Computed values

1. KNa3WO5 (space group C2/m, monoclinic): r2SCAN, harmonic ratio of the lowest phonon gap's upper edge to its lower (1 if there is no gap) by r2SCAN 1.09, zero-point energy by r2SCAN 58.2 meV per atom, vibrational entropy at 298 K by r2SCAN 234 J/(mol K)
2. Lu3ScO6 (space group R-3, rhombohedral): r2SCAN, harmonic ratio of the lowest phonon gap's upper edge to its lower (1 if there is no gap) by r2SCAN 1.21, zero-point energy by r2SCAN 61.3 meV per atom, vibrational entropy at 298 K by r2SCAN 206 J/(mol K)
3. KNiH3 (space group P63/mmc, hexagonal): harmonic phonons (r2SCAN, with PBEsol+U's Born charges) ratio of the lowest phonon gap's upper edge to its lower (1 if there is no gap) by r2SCAN 1.15, zero-point energy by r2SCAN 124.6 meV per atom, vibrational entropy at 298 K by r2SCAN 81.5 J/(mol K), harmonic heat capacity at 298 K by r2SCAN 63.0 J/(mol K)
4. SrTi(BO3)2 (space group R-3, rhombohedral): r2SCAN, harmonic ratio of the lowest phonon gap's upper edge to its lower (1 if there is no gap) by r2SCAN 1.17, zero-point energy by r2SCAN 96.1 meV per atom, vibrational entropy at 298 K by r2SCAN 161 J/(mol K)
5. S (space group P4/n, tetragonal): r2SCAN+rVV10, harmonic ratio of the lowest phonon gap's upper edge to its lower (1 if there is no gap) by r2SCAN 1.4, zero-point energy by r2SCAN 44.2 meV per atom, vibrational entropy at 298 K by r2SCAN 31.0 J/(mol K) [observed: S (α, rhombic, Fddd): standard entropy = 31.8 J/(mol K)]
6. Co7PdSi16 (space group Fm-3m): r2SCAN, harmonic ratio of the lowest phonon gap's upper edge to its lower (1 if there is no gap) by r2SCAN 1, zero-point energy by r2SCAN 53.7 meV per atom, vibrational entropy at 298 K by r2SCAN 494 J/(mol K)
7. MnGa2 (space group P4/mmm, tetragonal): r2SCAN, harmonic ratio of the lowest phonon gap's upper edge to its lower (1 if there is no gap) by r2SCAN 1, zero-point energy by r2SCAN 28.7 meV per atom, vibrational entropy at 298 K by r2SCAN 103.8 J/(mol K), harmonic heat capacity per volume at 298 K by r2SCAN 2.456 MJ/(m³·K)
8. NbPdTe2 (space group P21/c): r2SCAN+rVV10, harmonic ratio of the lowest phonon gap's upper edge to its lower (1 if there is no gap) by r2SCAN 1.05, zero-point energy by r2SCAN 24.5 meV per atom, vibrational entropy at 298 K by r2SCAN 159.6 J/(mol K)
9. SrY2Zr6N9 (space group C2/m), element: Sr: r2SCAN, harmonic ratio of the lowest phonon gap's upper edge to its lower (1 if there is no gap) by r2SCAN 1.36, zero-point energy by r2SCAN 59.6 meV per atom, vibrational entropy at 298 K by r2SCAN 355 J/(mol K), mean frequency of Sr's vibrations by r2SCAN 189 cm⁻¹, mean force constant of Sr by r2SCAN 201 N/m, root-mean-square displacement of Sr along one axis at 0 K by r2SCAN 0.0333 Å
10. AgScS2 (space group P3m1, trigonal), element: Ag: r2SCAN+rVV10, harmonic ratio of the lowest phonon gap's upper edge to its lower (1 if there is no gap) by r2SCAN 1, zero-point energy by r2SCAN 34.7 meV per atom, vibrational entropy at 298 K by r2SCAN 141.6 J/(mol K), mean frequency of Ag's vibrations by r2SCAN 60 cm⁻¹, mean force constant of Ag by r2SCAN 43 N/m, root-mean-square displacement of Ag along one axis at 0 K by r2SCAN 0.0645 Å
11. Li2BeSiO4 (space group Pc, monoclinic), element: Li: r2SCAN+rVV10, harmonic ratio of the lowest phonon gap's upper edge to its lower (1 if there is no gap) by r2SCAN 1.1, zero-point energy by r2SCAN 98.9 meV per atom, vibrational entropy at 298 K by r2SCAN 85.6 J/(mol K), mean frequency of Li's vibrations by r2SCAN 442 cm⁻¹, mean force constant of Li by r2SCAN 85 N/m, root-mean-square displacement of Li along one axis at 0 K by r2SCAN 0.0776 Å
12. BaPd2In (space group Pmmn): r2SCAN, harmonic ratio of the lowest phonon gap's upper edge to its lower (1 if there is no gap) by r2SCAN 1, zero-point energy by r2SCAN 19.1 meV per atom, vibrational entropy at 298 K by r2SCAN 181.6 J/(mol K)